First-principles data

| Formula | Symmetry | Case | Theory | Remark | Result |
|---|---|---|---|---|---|
| Al₂CoMnPt₂Ti₂ | P4̄m2 | - | HSE06 | - | average DOS within approximately ±0.2 eV of the Fermi level 0.064 states/eV per atom; spin polarization near the Fermi level 82.41 %; largest single-site spin moment (m_max) 1.854 μB |
| BaCu2Bi4 | Cmmm | - | r2SCAN+D3(BJ) | doubtful | average DOS within approximately ±0.2 eV of the Fermi level 0.407 states/eV per atom |
| ScRhNiSn | I-4m2 | on the lattice of ScRhPtSn | BEEF-vdW | doubtful: the average over energy may be far from the value at the Fermi level itself, and can even change the other way | average DOS within approximately ±0.2 eV of the Fermi level 0.815 states/eV per atom |
| F₅PdRb₂ | P4/mmm | +2.4% biaxial strain in the (100) plane, other dimensions held | r2SCAN+SOC | - | average DOS within approximately ±0.2 eV of the Fermi level 0.074 states/eV per atom; E_strained − E_unstrained 5.709 meV/atom; average in-plane stress (σ_xx + σ_yy)/2 (tensile > 0) 1.839 GPa |
| AlTi | Pm3̄m | on the lattice of FeAl | GW (G0W0@PBEsol) | - | average DOS within approximately ±0.2 eV of the Fermi level 0.697 states/eV per atom; average Fermi velocity 3.781 10⁵ m/s |
| InLu₅ | P4/mmm | on the lattice of Y5In | PBEsol | - | average DOS within approximately ±0.2 eV of the Fermi level 1.302 states/eV per atom |
| F₆LiRbZn | P312 | on the lattice of RbLiHgF6 | HSE06 | doubtful: a missing or small moment may come from starting with too little spin, or none | average DOS within approximately ±0.2 eV of the Fermi level 0.961 states/eV per atom |
| La₃NiPt₂Sn₂Zn(010) slab | Amm2 | 12.9 Å film | HSEsol | - | average DOS within approximately ±0.2 eV of the Fermi level 0.539 states/eV per atom |
| Co₃Pt₂Rh₃ | Pmm2 | on the lattice of Fe3Co3Pt2 | PBEsol | - | average DOS within approximately ±0.2 eV of the Fermi level 1.221 states/eV per atom; spin polarization near the Fermi level -5.60 %; largest single-site spin moment (m_max) 1.805 μB |
| Ba₂GaSr(110) slab | P4/mmm | 8.7 Å film | PBEsol | - | average DOS within approximately ±0.2 eV of the Fermi level 1.082 states/eV per atom |
| CNbRuTi | P6̄m2 | - | SCAN+rVV10 | - | average DOS within approximately ±0.2 eV of the Fermi level 0.541 states/eV per atom |
| AuCaGa₆ | P4/mmm | at 5 GPa | r²SCAN | - | average DOS within approximately ±0.2 eV of the Fermi level 0.223 states/eV per atom |
| Ta4SiC5 | R3m | - | r2SCAN+rVV10 | - | average DOS within approximately ±0.2 eV of the Fermi level 0.502 states/eV per atom |
| MoNNb | P4/nmm | +2% biaxial strain in the (001) plane | LDA | - | average DOS within approximately ±0.2 eV of the Fermi level 0.349 states/eV per atom; E_strained − E_unstrained 19.83 meV/atom; average in-plane stress (σ_xx + σ_yy)/2 (tensile > 0) 12.64 GPa |
| Ag₃Au₃O₄ | R3̄m | - | TASK | - | average DOS within approximately ±0.2 eV of the Fermi level 0.697 states/eV per atom |
| C₃Ge₃Si₄ | Cm | +1% biaxial strain in the (100) plane | AM05 | - | average DOS within approximately ±0.2 eV of the Fermi level 0.096 states/eV per atom |